First-principles data

MgZr2Sn (I4/mmm) by DFT (r2SCAN) => volume of the unit cell 173.4 Å³, number of formula units Z 2, volume per atom 21.67 Å³
CaGaGeH (P3m1, no. 156) by DFT-PBEsol => conventional cell volume (4 atoms) 68.71 Å³